Simulation summary

Calculations on CuSiY [P-62m] with PET-OMat-S (machine-learned potential) yield a modulus of rigidity (Hill average) of 52.77 GPa, a modulus of elasticity (Hill average) of 133.4 GPa, an elastic stiffness constant C11 of 138.8 GPa, an elastic stiffness constant C12 of 62.69 GPa, an elastic stiffness constant C13 of 70.60 GPa and an elastic stiffness constant C33 of 171.3 GPa. With PET-OMAD-S (machine-learned potential), we obtain for Ag2LiPSe4 [I-42m] a modulus of rigidity (Hill average) of 11.36 GPa, a modulus of elasticity (Hill average) of 31.22 GPa, an elastic stiffness constant C11 of 49.92 GPa, an elastic stiffness constant C12 of 33.16 GPa, an elastic stiffness constant C13 of 38.85 GPa and an elastic stiffness constant C33 of 56.32 GPa. With DFT (r2SCAN), we obtain for HgAlSbSe [R3m] a modulus of rigidity (Hill average) of 23.33 GPa, a modulus of elasticity (Hill average) of 60.65 GPa, an elastic stiffness constant C11 of 82.50 GPa, an elastic stiffness constant C12 of 32.05 GPa, an elastic stiffness constant C13 of 31.45 GPa and an elastic stiffness constant C33 of 100.8 GPa. With SevenNet-l3i5 (machine-learned potential), we obtain for LaLuN2 [R-3m] a modulus of rigidity (Hill average) of 75.71 GPa, a modulus of elasticity (Hill average) of 192.8 GPa, an elastic stiffness constant C11 of 241.0 GPa, an elastic stiffness constant C12 of 83.65 GPa, an elastic stiffness constant C13 of 85.74 GPa and an elastic stiffness constant C33 of 287.3 GPa. Calculations on Cd3Mg2Se4Te2Zn [P1] with PET-OMAD-S (machine-learned potential) yield a modulus of rigidity (Hill average) of 14.41 GPa, a modulus of elasticity (Hill average) of 39.14 GPa, a highest Γ-point phonon frequency of the simulation cell of 279.9 1/cm, an alloy formation enthalpy from the Cm parent compounds MgZn2Se2Te and MgCd2Se2Te of 0.966 meV atom⁻¹, a polycrystalline Poisson's ratio ν (Hill average) of 0.358 and a polycrystalline longitudinal sound velocity of 3.621 km s⁻¹. Calculations on IrSbZr [P-62m] with DFT (PBEsol) yield a modulus of rigidity (Hill average) of 50.60 GPa, a modulus of elasticity (Hill average) of 138.1 GPa, an elastic stiffness constant C11 of 237.9 GPa, an elastic stiffness constant C12 of 172.2 GPa, an elastic stiffness constant C13 of 120.7 GPa and an elastic stiffness constant C33 of 232.2 GPa. With MACE-MPA-0 (machine-learned potential), we obtain for MoN2Ta [P-3m1] a modulus of rigidity (Hill average) of 174.1 GPa, a modulus of elasticity (Hill average) of 454.4 GPa, an elastic stiffness constant C11 of 623.0 GPa, an elastic stiffness constant C12 of 282.0 GPa, an elastic stiffness constant C13 of 240.7 GPa and an elastic stiffness constant C33 of 719.0 GPa. Calculations on LiNbPtZn [F-43m] with PET-OMat-S (machine-learned potential) yield a modulus of rigidity (Hill average) of 64.13 GPa, a modulus of elasticity (Hill average) of 167.4 GPa, an elastic stiffness constant C11 of 183.0 GPa, an elastic stiffness constant C12 of 123.4 GPa, an elastic stiffness constant C44 of 106.4 GPa and a polycrystalline Poisson's ratio ν (Hill average) of 0.305. With MACE-MPA-0 (machine-learned potential), we obtain for CrMo2N4Ta [P-3m1] (same cell size and shape as Mo2CrRuN4) a modulus of rigidity (Hill average) of 200.7 GPa, a modulus of elasticity (Hill average) of 531.0 GPa, an elastic stiffness constant C11 of 746.0 GPa, an elastic stiffness constant C12 of 359.1 GPa, an elastic stiffness constant C13 of 365.2 GPa and an elastic stiffness constant C33 of 843.8 GPa. With MACE-MPA-0 (machine-learned potential), we obtain for K2Sn2Se5O [P1] a modulus of rigidity (Hill average) of 5.30 GPa, a modulus of elasticity (Hill average) of 14.06 GPa, a polycrystalline Poisson's ratio ν (Hill average) of 0.327, a polycrystalline longitudinal sound velocity of 2.332 km s⁻¹, a polycrystalline transverse sound velocity of 1.182 km s⁻¹ and an elastic-constant Debye temperature T_D of 124.5 K. Calculations on Ba4SeTe3 [Cmmm] with PBEsol+D3(BJ) yield a modulus of rigidity (Hill average) of 20.51 GPa, a modulus of elasticity (Hill average) of 52.01 GPa, a polycrystalline Poisson's ratio ν (Hill average) of 0.268, a polycrystalline longitudinal sound velocity of 3.453 km s⁻¹, a polycrystalline transverse sound velocity of 1.944 km s⁻¹ and an elastic-constant Debye temperature T_D of 190.4 K. Calculations on AlHfMo3Nb3 [R3] with MACE-MPA-0 (machine-learned potential) yield a modulus of rigidity (Hill average) of 60.47 GPa, a modulus of elasticity (Hill average) of 162.7 GPa, an elastic stiffness constant C11 of 250.1 GPa, an elastic stiffness constant C12 of 129.9 GPa, an elastic stiffness constant C13 of 145.8 GPa and an elastic stiffness constant C33 of 229.1 GPa. Calculations on Ca2Cl6CsIn [R3] with MACE-MPA-0 (machine-learned potential) yield a modulus of rigidity (Hill average) of 9.55 GPa, a modulus of elasticity (Hill average) of 25.10 GPa, an elastic stiffness constant C11 of 35.60 GPa, an elastic stiffness constant C12 of 18.61 GPa, an elastic stiffness constant C13 of 16.36 GPa and an elastic stiffness constant C33 of 29.58 GPa. With SevenNet-l3i5 (machine-learned potential), we obtain for NbZn2Al [P4/mmm] a modulus of rigidity (Hill average) of 45.19 GPa, a modulus of elasticity (Hill average) of 121.2 GPa, an elastic stiffness constant C11 of 175.5 GPa, an elastic stiffness constant C12 of 95.06 GPa, an elastic stiffness constant C13 of 109.8 GPa and an elastic stiffness constant C33 of 165.0 GPa. Calculations on Mg3Hf3Ir3In2Ga [Imm2] with DFT (PBEsol) yield a modulus of rigidity (Hill average) of 53.33 GPa, a modulus of elasticity (Hill average) of 142.8 GPa, a highest Γ-point phonon frequency of the simulation cell of 321.2 1/cm, an alloy formation enthalpy from the F-43m parent compounds MgHfIrIn and MgHfIrGa of 1.703 meV atom⁻¹, a polycrystalline Poisson's ratio ν (Hill average) of 0.339 and a polycrystalline longitudinal sound velocity of 4.255 km s⁻¹. With SevenNet-0 (machine-learned potential), we obtain for AgNb8 [I4/mmm] a modulus of rigidity (Hill average) of 11.00 GPa, a modulus of elasticity (Hill average) of 32.24 GPa, an elastic stiffness constant C11 of 183.3 GPa, an elastic stiffness constant C12 of 147.6 GPa, an elastic stiffness constant C13 of 143.1 GPa and an elastic stiffness constant C33 of 185.0 GPa. With MACE-MPA-0 (machine-learned potential), we obtain for Ga7Ti3 [C2/m] a modulus of rigidity (Hill average) of 61.23 GPa, a modulus of elasticity (Hill average) of 154.5 GPa, a polycrystalline Poisson's ratio ν (Hill average) of 0.262, a polycrystalline longitudinal sound velocity of 5.322 km s⁻¹, a polycrystalline transverse sound velocity of 3.025 km s⁻¹ and an elastic-constant Debye temperature T_D of 400.0 K. Calculations on Al3Mo13 [Amm2] with MACE-MPA-0 (machine-learned potential) yield a modulus of rigidity (Hill average) of 92.29 GPa, a modulus of elasticity (Hill average) of 247.3 GPa, a polycrystalline Poisson's ratio ν (Hill average) of 0.340, a polycrystalline longitudinal sound velocity of 6.554 km s⁻¹, a polycrystalline transverse sound velocity of 3.228 km s⁻¹ and an elastic-constant Debye temperature T_D of 432.2 K. Calculations on cubic CaGeO3 perovskite with hybrid DFT (HSE06) yield a modulus of rigidity (Hill average) of 134.8 GPa, a modulus of elasticity (Hill average) of 332.1 GPa, an elastic stiffness constant C11 of 360.8 GPa, an elastic stiffness constant C12 of 128.9 GPa, an elastic stiffness constant C44 of 149.1 GPa and a polycrystalline Poisson's ratio ν (Hill average) of 0.232. Measurements on CaGeO3 (perovskite, Pnma) find a shear modulus of 109 GPa (isotropic aggregate value). Calculations on Au2Ni3AgIn2 [C222] with SevenNet-0 (machine-learned potential) yield a modulus of rigidity (Hill average) of 16.14 GPa, a modulus of elasticity (Hill average) of 46.42 GPa, a highest Γ-point phonon frequency of the simulation cell of 184.5 1/cm, an alloy formation enthalpy from the I-4m2 parent compounds AuAg2In and AuNi2In of 40.88 meV atom⁻¹, a polycrystalline Poisson's ratio ν (Hill average) of 0.439 and a polycrystalline longitudinal sound velocity of 3.539 km s⁻¹. Calculations on Cd3Se4Sn [Pm-3m] with PET-OMAD-S (machine-learned potential) yield a modulus of rigidity (Hill average) of 27.31 GPa, a modulus of elasticity (Hill average) of 71.59 GPa, a highest Γ-point phonon frequency of the simulation cell of 148.0 1/cm, an alloy formation enthalpy from the Fm-3m parent compounds CdSe and SnSe of -3.038 meV atom⁻¹, a polycrystalline Poisson's ratio ν (Hill average) of 0.311 and a polycrystalline longitudinal sound velocity of 3.792 km s⁻¹. Calculations on FeMoV6 [Pm-3] with MACE-MPA-0 (machine-learned potential) yield a modulus of rigidity (Hill average) of 50.88 GPa, a modulus of elasticity (Hill average) of 137.5 GPa, an elastic stiffness constant C11 of 244.4 GPa, an elastic stiffness constant C12 of 108.8 GPa, an elastic stiffness constant C44 of 41.93 GPa and a polycrystalline Poisson's ratio ν (Hill average) of 0.351. Calculations on CMn3N2Ti9 [P-3m1] with MACE-MPA-0 (machine-learned potential) yield a modulus of rigidity (Hill average) of 73.25 GPa, a modulus of elasticity (Hill average) of 188.3 GPa, an elastic stiffness constant C11 of 243.2 GPa, an elastic stiffness constant C12 of 97.41 GPa, an elastic stiffness constant C13 of 98.98 GPa and an elastic stiffness constant C33 of 236.8 GPa. With PET-OMat-S (machine-learned potential), we obtain for C3Nb2Ti2 [I4/mmm] a modulus of rigidity (Hill average) of 128.4 GPa, a modulus of elasticity (Hill average) of 320.6 GPa, an elastic stiffness constant C11 of 460.3 GPa, an elastic stiffness constant C12 of 124.0 GPa, an elastic stiffness constant C13 of 104.5 GPa and an elastic stiffness constant C33 of 344.8 GPa. With PET-OMAD-S (machine-learned potential), we obtain for GeSi2W2Zr [Amm2] a modulus of rigidity (Hill average) of 38.99 GPa, a modulus of elasticity (Hill average) of 108.9 GPa, a polycrystalline Poisson's ratio ν (Hill average) of 0.397, a polycrystalline longitudinal sound velocity of 4.647 km s⁻¹, a polycrystalline transverse sound velocity of 1.922 km s⁻¹ and an elastic-constant Debye temperature T_D of 260.2 K.